Calculated properties

We ran r2SCAN+U on rhombohedral CrPdF6 (space group R-3) and found that its hole mass (in the ab plane) is 3.6 m_e and its hole mass (along c) is 3.9 m_e.